Q: What does r2SCAN+rVV10 give for In2BiTe (No. 166)?
A: The atomic volume is 29.8 Å3/atom.